Simulation summary

Ga<sub>6</sub>In<sub>2</sub>AsPSb<sub>6</sub> in Imm2 by PET-OMAD-S (machine-learned potential) → unit-cell volume 896.5 Å³, number of formula units Z 2
CsCoF6 in R-3m by HSE06 hybrid DFT → unit-cell volume (hexagonal axes) 449.5 Å³, number of formula units Z 3